Simulation summary

Q: What does DFT (PBEsol) give for orthorhombic FePtNi4 [Cmmm]?
A: The total spin moment per formula unit is 5.79 μB.

Q: What does DFT (PBEsol) give for Nb2FeGa3 [P63/mmc] (remark: other calculations of this phase find no net moment)?
A: The net magnetic moment is 1.05 μB per formula unit.